Computed values

Sc₄Pd₂ZnGa (space group R3̄m) | DFT (r2SCAN) | states at the Fermi level 0.60 per eV per atom
AgCu2SbS4 (space group I-42m) | DFT (r2SCAN) | states at the Fermi level 0.003 per eV per atom
CaCoIrB₂ (space group I4̄m2) | DFT (r2SCAN) | states at the Fermi level 0.15 per eV per atom
La₃Ni₂Pt₇ (space group R3̄m) | DFT (r2SCAN) | states at the Fermi level 0.55 per eV per atom
Ca₈Cu₂Au (space group Cm) | DFT (r2SCAN) | states at the Fermi level 0.83 per eV per atom
Sr3Zn4Ge4 (space group Immm) | DFT (r2SCAN) | states at the Fermi level 0.26 per eV per atom
BaRhIrZn (space group R3m) | DFT (r2SCAN) | states at the Fermi level 0.75 per eV per atom
Ti₂AuGa (space group Cmmm) | DFT (r2SCAN) | states at the Fermi level 0.53 per eV per atom
LaCo5P2 (space group Immm) | DFT (r2SCAN) | states at the Fermi level 0.67 per eV per atom
La₃RuIn (space group P1̄) | DFT (r2SCAN) | states at the Fermi level 0.78 per eV per atom
Mo₂As₃ (space group C2/m) | DFT (r2SCAN) | states at the Fermi level 0.36 per eV per atom
SrCaN (space group R3m) | r2SCAN+rVV10 | states at the Fermi level 0.28 per eV per atom